Computed values

- Y$_2$Ga$_2$Al (space group #127): r2SCAN g(E$_F$) 0.54 per eV per atom
- Pd$_{31}$Si$_{12}$ (space group #150): r2SCAN g(E$_F$) 0.40 per eV per atom
- VGaAsO (space group P4/nmm): r2SCAN g(E$_F$) 0.23 per eV per atom
- MgZr$_{12}$Al$_3$ (space group #123): r2SCAN g(E$_F$) 0.83 per eV per atom